Simulation summary

crystal	space group	system	theory	remark	heat of solution of the dopant [eV]	heat of solution of the dopant at saturation [eV]	change of volume by one atom of the dopant [Å³]	binding energy of the dopant with a vacancy [eV]
TiAg20Au15	Pmm2, no. 25	Ti as a dilute alloying solute	DFT (PBEsol)	with the Ti on Ag	-0.41	0.86	-0.6	0.03
Pt11GaGe24	P2/m, no. 10	Ga as a dilute alloying solute	r2SCAN meta-GGA	with the Ga on Ge	-0.06	0.37	0.9	0.38